r2SCAN run on Sc3Ru4In in R-3m finished: Sc 3d orbital occupancy per atom = 1.8, occupied Sc 3d band center relative to the Fermi level = -1.84 eV, Ru 4d orbital occupancy per atom = 7.5, occupied Ru 4d band center relative to the Fermi level = -1.66 eV, In 5s orbital occupancy per atom = 1.1, occupied In 5s band center relative to the Fermi level = -6.41 eV
r2SCAN run on LuTiO3Br in C2/m finished: O 2p orbital occupancy per atom = 4.9, occupied O 2p band center relative to the valence band maximum = -2.51 eV, Br 4p orbital occupancy per atom = 5.4, occupied Br 4p band center relative to the valence band maximum = -1.45 eV
r²SCAN+U run on CsCrV2O7 in P2/c finished: Cs 5p orbital occupancy per atom = 5.9, occupied Cs 5p band center relative to the valence band maximum = -6.76 eV, Cr 3d orbital occupancy per atom = 4.0, occupied Cr 3d band center relative to the valence band maximum = -2.16 eV, V 3d orbital occupancy per atom = 2.9, occupied V 3d band center relative to the valence band maximum = -4.02 eV
r2SCAN run on PdCuAs6 in C2/m finished: As 4p orbital occupancy per atom = 3.3, occupied As 4p band center relative to the Fermi level = -3.77 eV